Calculated properties

K₂NbO₃(OH) (Cc) by HSE06 -> calculated electronic band gap 3.38 eV
K4Co3FeO8 (P4mm), (001) surface by learned potential, on a structure that it relaxed and DFT didn't -> adsorption energy of atomic hydrogen with the structure optimized and evaluated by a machine-learning potential -0.77 eV
KBaRe2O6 (Fm-3m) by r2SCAN -> density 8.57 g cm⁻³, E_coh 5.59 eV atom⁻¹, density of states at the Fermi energy 0.378 per eV per atom
YInN2 (R-3m) by LDA (VWN) -> hole eff. mass (directional harmonic avg.) 0.619 m_0
YAgSe2 (R-3m) by HSEsol -> calculated electronic band gap 2.35 eV
AgC₄N₃ (P2₁/m) by HSE06 -> calculated electronic band gap 3.53 eV
rutile SnO₂ (P4₂/mnm), initial symmetry Pnnm by rSCAN (remark: doubtful: it includes the strain energy of another functional's geometry) -> enthalpy of formation -1.97 eV atom⁻¹; vs expt.: formation enthalpy = -138.8 kcal/mol (rutile)
Sr₄Re₇O₂₈Br (P2), treated as non-magnetic by r2SCAN -> enthalpy of formation -2.19 eV atom⁻¹